DFT results

| formula | space group | method | remark | result |
|---|---|---|---|---|
| Bi2MgGa | No. 123 | PET-MAD-S 1.6 (machine-learned potential) | - | unit cell volume 104.2 Å³; number of formula units Z 1 |
| Zn2Mn6CN | No. 225 | MACE-MPA-0 (machine-learned potential) | - | unit cell volume (40 atoms) 463.7 Å³; volume per atom 11.59 Å³ |
| PbGeSi4 | No. 156 | LDA | - | unit-cell volume (Z = 2) 272.3 Å³; volume per atom 22.69 Å³ |
| β-HgS | F-43m | r²SCAN | - | volume of the conventional unit cell 209.4 Å³; number of formula units Z 4 |
| CuGe2SSe2 | No. 156 | PET-MAD-S 1.6 (machine-learned potential) | - | cell volume V 229.9 Å³; number of atoms in the cell 12 |
| GaAl3P2Sb2 | Cm | HSE06 | - | cell volume 393.3 Å³; number of formula units Z 2; volume per atom 24.58 Å³ |
| RhNd2LiO6 | No. 14 | r²SCAN | - | cell volume (20 atoms) 237.6 Å³ |
| AlMoTi2 | No. 225 | EAM (force field) | - | unit cell volume 280.1 Å³; number of atoms in the cell 16 |
| B20 CoSi | - | PET-OMat-S (machine-learned potential) | - | cell volume 86.88 Å³; number of formula units Z 4 |
| CoMnCaBaO5 | No. 139 | PBEsol | doubtful | unit-cell volume (Z = 4) 422.7 Å³ |
| ordered AlAs0.5P0.5 | No. 123 | LDA | - | conventional cell volume (4 atoms) 66.89 Å³ |
| hollandite Cr4KO8 | - | r2SCAN+rVV10 | - | cell volume (Z = 2) 276.1 Å³; volume per atom 10.62 Å³ |
| InAg2Au | No. 139 | HISS | - | unit cell volume 147.3 Å³; number of atoms in the cell 8; volume per atom 18.41 Å³ |
| Hf3Sb | No. 223 | PET-MAD-S 1.6 (machine-learned potential) | - | cell volume V (Z = 2) 170.6 Å³ |
| ZnCdO2 | No. 160 | PBE | - | conventional cell volume (hexagonal axes) 175.3 Å³; number of formula units Z 3; volume per atom 14.61 Å³ |
| RaCuCmO2(BO3) | No. 100 | r²SCAN | - | unit-cell volume 234.9 Å³; number of atoms in the cell 18 |
| Ba2B10O17 | P-1 | r2SCAN+rVV10 | - | volume of the conventional unit cell (58 atoms) 607.8 Å³; volume per atom 10.48 Å³ |
| AlNi2Si2 | No. 164 | SevenNet-l3i5 (machine-learned potential) | - | unit cell volume (Z = 1) 63.55 Å³ |
| WMoSe4 | P-6m2 | GFN1-xTB (tight binding) | - | conventional cell volume 116.1 Å³; number of formula units Z 1 |
| Ni5Co2Fe | No. 65 | r²SCAN | - | unit cell volume 172.1 Å³; number of formula units Z 2 |
| D1a Ni4Mo | - | OFR2 | - | unit-cell volume 112.5 Å³; number of atoms in the cell 10 |
| RuTa | No. 123 | PET-OMAD-S (machine-learned potential) | - | conventional cell volume (Z = 1) 30.92 Å³ |
| TiRu2RhAl2 | Cmmm | PBEsol | - | cell volume 161.9 Å³; number of atoms in the cell 12; volume per atom 13.50 Å³ |
| orthorhombic Ba2SiO4 | No. 62 | r2SCAN0 | - | unit cell volume (Z = 4) 441.8 Å³ |
| Ni6CrAs | No. 225 | PBE | - | cell volume V 365.4 Å³; number of atoms in the cell 32 |
| TaVO5 | Pm | LDA | - | conventional cell volume 83.37 Å³; number of formula units Z 1 |
| CuZnRu2Sc8 | No. 139 | PBEsol | - | unit cell volume 466.2 Å³; number of formula units Z 2 |
| Ho4Ni10In21 | C2/m | r²SCAN | - | conventional cell volume 1342 Å³; number of formula units Z 2; volume per atom 19.17 Å³ |
| K3CsSSe | No. 160 | PBEsol | - | cell volume (hexagonal axes) 677.5 Å³; number of formula units Z 3 |
| CuInGeSe4 | I-4 | AM05 | - | unit cell volume 356.7 Å³; number of atoms in the cell 14; volume per atom 25.48 Å³ |
| Al2Fe2Y | No. 139 | PBEsol | - | unit-cell volume 158.7 Å³; number of atoms in the cell 10 |
| La2Au4Zn3In | P-4m2 | r²SCAN | - | unit cell volume (Z = 1) 215.5 Å³ |